{"formula": "orthorhombic calcium titanium oxide", "sg": "Pnma", "xc": "PBEsol", "magnetic moment [μB/formula unit]": 0.00}
{"formula": "B2 cesium bromide", "xc": "r2SCAN+rVV10", "magnetic moment [μB/formula unit]": 0.00}
{"formula": "FeHf2Ga2", "sg": "P4/mbm", "xc": "rSCAN", "remark": "another spin order may be lower", "total spin moment [μB per formula unit]": 1.64}
{"formula": "PtCo3Ge2Si2", "sg": "Amm2", "xc": "r2SCAN+rVV10", "remark": "another spin order may be lower", "total spin moment [μB/formula unit]": 2.12}